[DFT-r2SCAN] cubic Ba2AlNbO6 (barium aluminum niobate) [Fm-3m, no. 225]: volume of the unit cell = 507.2 Å³, number of formula units Z = 4
[DFT-PBEsol] trigonal TaNbCr2C2 [P3m1, no. 156]: volume of the unit cell = 69.88 Å³, number of formula units Z = 1